Simulation summary

Formula, Space group, Theory, Mean bond length at the Au site for 9-fold coordination [angstrom], Mean bond length at the Cd site for 9-fold coordination [angstrom]
Ca4CdAu3Zn8, "Cm, no. 8", PBEsol, 2.815, 2.873